Simulation summary

We ran r²SCAN on Li2ScSbSe4 (P2/m, no. 10) and found that its energy of formation is -1.3 eV per atom.
When Rb2MgVF6 (Fm-3m, no. 225) is calculated with r²SCAN+U, the energy of formation is -3.3 eV per atom.
We ran r²SCAN on Hf2FeIr (Fm-3m) and found that its energy of formation is -0.6 eV per atom.
When CoPt2 (I4/mmm, no. 139) is calculated with r²SCAN (remark: doubtful: it includes the strain energy of another functional's geometry), the energy of formation is -0.2 eV per atom.
We ran r²SCAN on BaSn2 (I41/amd) and found that its energy of formation is -0.6 eV per atom.
When RuCo2Ir2ZnGa2 (P4mm, no. 99) is calculated with BEEF-vdW, the energy of formation is -0.1 eV per atom.
When scheelite-type BaMoO4 is calculated with r²SCANh, the energy of formation is -2.7 eV per atom. Measurements on it find a formation enthalpy of -1507.5 kJ/mol, or -2.604 eV/atom (298 K).
When TiFeCoGa (F-43m) is calculated with AM05, the energy of formation is -0.6 eV per atom.